Task: estimate the r2SCAN+rVV10 shifted to the HSE06 gap result for C$_{44}$H$_{24}$N$_4$ [No. 2].
Answer: zero-frequency electronic refractive index 2.27, clamped-ion dielectric permittivity ε(∞) 5.17, refractive index at 589 nm 2.38, optical anisotropy Δn in the long-wavelength limit 0.892, double refraction for 589 nm light 1.944 and energy at which direct absorption first reaches 1 per micrometre 0.89 eV

Task: estimate the r2SCAN+U+rVV10 shifted to the HSE06 gap result for KMgCo$_2$Cl$_8$ [No. 2].
Answer: zero-frequency electronic refractive index 3.16, clamped-ion dielectric permittivity ε(∞) 9.99, refractive index at 589 nm 1.66, optical anisotropy Δn in the long-wavelength limit 2.304, double refraction for 589 nm light 0.402 and energy at which direct absorption first reaches 1 per micrometre 0.44 eV

Task: estimate the r2SCAN+U shifted to the HSE06 gap result for Y2FeNpO8 [Cmmm].
Answer: zero-frequency electronic refractive index 2.18, clamped-ion dielectric permittivity ε(∞) 4.75, refractive index at 589 nm 2.29, optical anisotropy Δn in the long-wavelength limit 0.251, double refraction for 589 nm light 0.297 and energy at which direct absorption first reaches 1 per micrometre 2.81 eV

Task: estimate the r2SCAN+rVV10 shifted to the HSE06 gap result for In$_2$AlSbSe$_6$ [No. 15].
Answer: zero-frequency electronic refractive index 2.70, clamped-ion dielectric permittivity ε(∞) 7.30, refractive index at 589 nm 3.12, optical anisotropy Δn in the long-wavelength limit 0.253, double refraction for 589 nm light 0.457 and energy at which direct absorption first reaches 1 per micrometre 2.21 eV

Q: What does r2SCAN+rVV10 shifted to the HSE06 gap give for Rb$_2$Li$_2$ZrTe$_4$ [No. 21]?
A: The zero-frequency electronic refractive index is 2.29, the clamped-ion dielectric permittivity ε(∞) is 5.23, the refractive index at 589 nm is 2.52, the optical anisotropy Δn in the long-wavelength limit is 0.031, the double refraction for 589 nm light is 0.057 and the energy at which direct absorption first reaches 1 per micrometre is 2.65 eV.

Q: What does r2SCAN shifted to the HSE06 gap+SOC give for LuBiCl6 [C2]?
A: The zero-frequency electronic refractive index is 1.95, the clamped-ion dielectric permittivity ε(∞) is 3.80, the refractive index at 589 nm is 2.02, the optical anisotropy Δn in the long-wavelength limit is 0.071, the double refraction for 589 nm light is 0.081 and the constringence is 17.

Task: estimate the r2SCAN shifted to the HSE06 gap result for Cs$_2$Al(NO$_3$)$_5$ [No. 152].
Answer: zero-frequency electronic refractive index 1.58, clamped-ion dielectric permittivity ε(∞) 2.48, refractive index at 589 nm 1.60, optical anisotropy Δn in the long-wavelength limit 0.098, double refraction for 589 nm light 0.105 and constringence 43

Task: estimate the r2SCAN+rVV10 shifted to the HSE06 gap result for Rb$_2$HfAs$_2$S$_6$ [No. 147].
Answer: zero-frequency electronic refractive index 2.42, clamped-ion dielectric permittivity ε(∞) 5.85, refractive index at 589 nm 2.67, optical anisotropy Δn in the long-wavelength limit 0.355, double refraction for 589 nm light 0.548 and energy at which direct absorption first reaches 1 per micrometre 2.72 eV

Q: What does r2SCAN shifted to the HSE06 gap+SOC give for K$_3$Bi$_2$V$_3$O$_{12}$ [No. 15]?
A: The zero-frequency electronic refractive index is 2.02, the clamped-ion dielectric permittivity ε(∞) is 4.08, the refractive index at 589 nm is 2.09, the optical anisotropy Δn in the long-wavelength limit is 0.039, the double refraction for 589 nm light is 0.044 and the constringence is 20.

Q: What does r2SCAN shifted to the HSE06 gap give for Sr$_3$O(CO$_4$) [No. 140]?
A: The zero-frequency electronic refractive index is 1.79, the clamped-ion dielectric permittivity ε(∞) is 3.20, the refractive index at 589 nm is 1.81, the optical anisotropy Δn in the long-wavelength limit is 0.001, the double refraction for 589 nm light is 0.001 and the constringence is 60.

Q: What does r2SCAN+rVV10 shifted to the HSE06 gap give for AlPSe$_4$ [No. 15]?
A: The zero-frequency electronic refractive index is 2.33, the clamped-ion dielectric permittivity ε(∞) is 5.45, the refractive index at 589 nm is 2.48, the optical anisotropy Δn in the long-wavelength limit is 0.233, the double refraction for 589 nm light is 0.259 and the energy at which direct absorption first reaches 1 per micrometre is 2.67 eV.

Task: estimate the r2SCAN shifted to the HSE06 gap result for Sn$_2$B$_2$O$_5$ [No. 1].
Answer: zero-frequency electronic refractive index 2.06, clamped-ion dielectric permittivity ε(∞) 4.25, refractive index at 589 nm 2.14, optical anisotropy Δn in the long-wavelength limit 0.021, double refraction for 589 nm light 0.026 and constringence 17